MoAu$_{3}$ (space group Pmmn)
functional: hybrid DFT (HSE06)
remark: another spin order may be lower
magnetic moment per formula unit: 3.12 μB

MgCd$_{3}$(CO$_{3}$)$_{4}$ (space group R-3)
functional: DFT (r2SCAN)
magnetic moment per formula unit: 0.00 μB

HfNi$_{4}$Pt (space group F-43m)
functional: DFT (r2SCAN)
magnetic moment per formula unit: 1.27 μB

Au5Ni4 (space group C2/m)
functional: BLYP
remark: doubtful; another spin order may be lower
magnetic moment per formula unit: 1.18 μB

Bi2SbSe (space group R-3m)
functional: r²SCAN+rVV10
magnetic moment per formula unit: 0.00 μB

MnI2·2H2O (space group Pmmm)
functional: r²SCAN+rVV10
magnetic moment per formula unit: 0.00 μB

Sc$_{5}$Mg$_{24}$ (space group I-43m)
functional: DFT (r2SCAN)
magnetic moment per formula unit: 1.76 μB

EuAu$_{4}$Sb$_{12}$ (space group Im-3)
functional: PBE+U
remark: another spin order may be lower
magnetic moment per formula unit: 7.05 μB

VCl$_{2}$ (space group Fm-3m)
functional: DFT (PBEsol)
remark: another spin order may be lower
magnetic moment per formula unit: 3.0 μB

FeNi$_{7}$ (space group Fm-3m)
functional: DFT (r2SCAN)
magnetic moment per formula unit: 8.19 μB

TiHf2NbO8 (space group C222)
functional: DFT (PBEsol)
magnetic moment per formula unit: 0.26 μB

CsCl-type TmAu
functional: MS1
remark: other calculations of this phase find no net moment
magnetic moment per formula unit: 1.60 μB